Calculated properties

formula & space group & theory & energy separation between the two highest valence bands [eV] \\
\hline
SrSiF6 & R-3 & DFT (r2SCAN) & 0.00 \\
RbNaBeCl4 & P21/m & r2SCAN+rVV10 & 0.13 \\
Rb3Pr2AcTe6 & C2/m & r2SCAN+rVV10 & 0.00 \\
Tl2ErInI6 & R3 & r2SCAN+rVV10 & 0.71 \\
SrCuScS3 & Cmcm & DFT (r2SCAN) & 0.05 \\
Ba3ThS7 & Imm2 & r2SCAN+rVV10 & 0.09 \\
LiAg2AsSe4 & I-4 & r2SCAN+rVV10 & 0.08 \\
RbK2AsBr6 & R3 & r2SCAN+rVV10 & 0.42 \\
Ac(NO3)2Br & C2/c & DFT (r2SCAN) & 0.00 \\
LiCa2C3H & P4/mbm & DFT (r2SCAN) & 1.90 \\
adamite-type Zn2(PO4)(OH) & - & DFT (r2SCAN) & 0.00 \\
ZrTi2O6 & P1 & DFT (r2SCAN) & 0.03 \\
MgGaON & Pca21 & DFT (r2SCAN) & 0.12 \\
Cs2AgSc3F12 & R-3m & DFT (r2SCAN) & 0.00 \\
half-Heusler VCoGe & - & DFT (r2SCAN) & 0.00 \\
CaLaGa3O7 & P21 & DFT (r2SCAN) & 0.00 \\
AcRh(BO3)2 & R-3 & DFT (r2SCAN) & 0.10 \\
RbBiZn2Br8 & R-3 & r2SCAN+rVV10 & 0.18 \\
Rb2UO2Se2 & C2/m & r2SCAN+rVV10 & 0.15 \\
CsRb2I2Br & I4/mmm & r2SCAN+rVV10 & 0.00 \\
Na2PdS2 & Immm & DFT (r2SCAN) & 0.43 \\
C10H14B2Cl4N2O4Pd & P-1 & r2SCAN+rVV10 & 0.01 \\
K2Na2P2S6 & C2/m & r2SCAN+rVV10 & 0.22 \\
Ca4GeBr4 & C2/m & r2SCAN+rVV10 & 0.96 \\